{"compound": "Cu2Mo3O12", "space_group": "#167", "system": "transition: Curie", "method": "HSE06 fit to orders", "mean-field Curie temperature by the fit to orders in HSE06 [K]": 45, "Curie-Weiss temperature by the fit to orders in HSE06 [K]": 45, "magnon bandwidth by the fit to orders in HSE06 [meV]": 27, "spin-wave stiffness by the fit to orders in HSE06 [meV Å²]": 45}